First-principles data

Formula	Space group	Case	Functional	Remark	Result
Na2ZnSiTe4	I-4, tetragonal	external pressure of 2 GPa	DFT (r2SCAN)	-	elastic constant C44 13.35 GPa
RuIr2Co	P4/mmm, tetragonal	-	DFT (r2SCAN)	doubtful	elastic constant C44 236.6 GPa; Poisson's ratio (Hill average) 0.244; longitudinal speed of sound in a polycrystal 5.754 km/s; transverse speed of sound in a polycrystal 3.347 km/s; elastic Debye temperature 467.0 K